{"compound": "TaSbO5", "space_group": "I4mm, no. 107", "method": "PW91", "unit-cell volume (Z = 2) [Å³]": 268.8}
{"compound": "Ba3MgZn", "space_group": "Cmcm", "method": "r2SCAN", "unit-cell volume (Z = 4) [Å³]": 869.6}
{"compound": "cubic TiS2", "space_group": "Fd-3m", "method": "r²SCAN-L", "unit-cell volume (48 atoms) [Å³]": 935.3}
{"compound": "GaMo3Te3 (gallium molybdenum telluride)", "space_group": "P63/m, no. 176", "method": "r²SCAN+rVV10", "unit-cell volume [Å³]": 336.8, "number of atoms in the cell": 14, "volume per atom [Å³]": 24.06}